X2-Y2SiO5 (C2/c); r²SCAN shifted to the HSE06 gap; direct absorption onset at α = 1 μm⁻¹ 6.68 eV; calculated optical absorption onset relative to E<sub>g</sub> 0.16 eV; direct absorption onset at α = 10 μm⁻¹ 7.38 eV; α<sub>dir</sub>(589 nm) 0.00 per μm; ideal solar cell efficiency for a 0.5 μm thick absorber with direct absorption only 0.0 %
monoclinic MgHg(SO<sub>4</sub>)<sub>2</sub> (#12); r²SCAN shifted to the HSE06 gap; direct absorption onset at α = 1 μm⁻¹ 5.33 eV; calculated optical absorption onset relative to E<sub>g</sub> 0.73 eV; direct absorption onset at α = 10 μm⁻¹ 5.94 eV; α<sub>dir</sub>(589 nm) 0.00 per μm; ideal solar cell efficiency for a 0.5 μm thick absorber with direct absorption only 0.0 %
trigonal Ca<sub>6</sub>N<sub>3</sub>IBr<sub>2</sub> (#164); r²SCAN shifted to the HSE06 gap; direct absorption onset at α = 1 μm⁻¹ 3.56 eV; calculated optical absorption onset relative to E<sub>g</sub> 0.16 eV; direct absorption onset at α = 10 μm⁻¹ 3.97 eV; α<sub>dir</sub>(589 nm) 0.00 per μm; ideal solar cell efficiency for a 0.5 μm thick absorber with direct absorption only 1.0 %
triclinic C<sub>11</sub>H<sub>16</sub>N<sub>2</sub>O<sub>2</sub>SiW (#2); r²SCAN+rVV10 shifted to the HSE06 gap; direct absorption onset at α = 1 μm⁻¹ 3.10 eV; calculated optical absorption onset relative to E<sub>g</sub> 0.03 eV; direct absorption onset at α = 10 μm⁻¹ 3.23 eV; α<sub>dir</sub>(589 nm) 0.00 per μm; ideal solar cell efficiency for a 0.5 μm thick absorber with direct absorption only 3.4 %